Within GGA-PBEsol, MnCoPd2Ge8 in I4mm (remark: not the ground state) is found to have a total spin moment per formula unit of 1.48 μB.

strontium ruthenium oxide (SrRu2O8) in R-3 was studied in r²SCAN, where its total spin moment per formula unit equals 2.00 μB.

La4ZnTe3 in Pm-3m was studied in r²SCAN+rVV10, where its total spin moment per formula unit equals 0.00 μB.

NiAs-type BeSe was studied in r²SCANh, where its total spin moment per formula unit equals 0.00 μB.

As4 Mn1 O14 Os2 in P-1 was studied in PBE+U (remark: another spin order may be lower), where its total spin moment per formula unit equals 3.00 μB.

S1 Se1 Te2 V2 in P3m1 was studied in rVV10 (remark: another spin order may be lower), where its total spin moment per formula unit equals 2.13 μB.

lithium iron cobalt arsenide (Li4Fe3CoAs4) in Pban was studied in r²SCAN, where its total spin moment per formula unit equals 0.00 μB.

Within BEEF-vdW, IrCoAl2 in P4/mmm is found to have a total spin moment per formula unit of 0.22 μB.

C2 O5 Zr1 in C2/c was studied in HSE06+D3, where its total spin moment per formula unit equals 0.00 μB.

antiperovskite Ti3InC was studied in r²SCAN, where its total spin moment per formula unit equals 0.00 μB.

intermetallic FeIr2Ni in P4/mmm was studied in r²SCAN (remark: not the ground state; doubtful), where its total spin moment per formula unit equals 1.92 μB.

chromium vanadium oxide (CrVO3) in C2 was studied in r²SCAN+U, where its total spin moment per formula unit equals 0.00 μB.